Simulation summary

Crystal & Space group & Theory & Result \\
\hline
GdIrSi3 & I4mm & r2SCAN & energy above hull 0.0 meV/atom; cohesive energy 5.86 eV/atom; states at Fermi level 0.27 per eV per atom; unenhanced Sommerfeld coefficient 3.15 mJ/(mol K²); density 8.38 g/cm³; formation energy with spin-orbit coupling -0.825 eV/atom \\
Ba2Ag5Al4Ge & Amm2 & r2SCAN & energy above hull 13 meV/atom; cohesive energy 3.37 eV/atom; states at Fermi level 0.29 per eV per atom; unenhanced Sommerfeld coefficient 8.3 mJ/(mol K²); density 6.20 g/cm³ \\
WNi2Ag & P4/mmm & PBEsol+DMFT & electronic heat capacity coefficient γ 7.016 mJ/(mol K²) \\
Zr5NbAu2 & P-4m2 & PBEsol+DMFT & electronic heat capacity coefficient γ 20.400 mJ/(mol K²) \\